Computed values

TaNb5S6 (space group P-31m), +2% biaxial strain in the (0001) plane; TM; electronic DOS in a window of about ±0.4 eV centered on the Fermi energy 0.617 states/eV per atom; direction-averaged in-plane stress σip (positive for tension) 5.628 GPa
CaCu4In (space group F-43m), Sr substituting for Ca, 1 in 4; TM; electronic DOS in a window of about ±0.4 eV centered on the Fermi energy 0.436 states/eV per atom
Pt5AlSi (space group P4/mmm), Cd substituting for Al, 1 in 4; BLYP; electronic DOS in a window of about ±0.4 eV centered on the Fermi energy 0.481 states/eV per atom
Y3Au2Al3 (space group P-62m), Pt substituting for Au, 25% Pt; MN12-SX; electronic DOS in a window of about ±0.4 eV centered on the Fermi energy 0.574 states/eV per atom
Ni9GaGe2 (space group P-3m1); HISS; electronic DOS in a window of about ±0.4 eV centered on the Fermi energy 0.144 states/eV per atom; spin polarization ratio near the Fermi energy 80.93 %; largest atomic spin magnetic moment 0.665 Bohr magnetons
Al2In4N4SbP (space group Cm); HSE06 hybrid DFT; electronic DOS in a window of about ±0.4 eV centered on the Fermi energy 0.033 states/eV per atom; highest Γ-point phonon frequency of the simulation cell 687.9 cm-1; energy of mixing ΔE_mix (reference states: AlIn2N2P and AlIn2N2Sb, both in space group Imm2) 16.12 meV atom⁻¹
Ti2WGe2 (space group P4/mbm), V substituting for Ti, 1 in 12; SG4; electronic DOS in a window of about ±0.4 eV centered on the Fermi energy 0.504 states/eV per atom
Y6AlCr2N3 (space group C2/m); HSE06 hybrid DFT (remark: not the ground state); electronic DOS in a window of about ±0.4 eV centered on the Fermi energy 0.456 states/eV per atom; spin polarization ratio near the Fermi energy 3.15 %; largest atomic spin magnetic moment 4.418 Bohr magnetons; energy of mixing ΔE_mix (reference states: Y2CrN and Y2AlN, both in space group R-3m) -2.142 meV atom⁻¹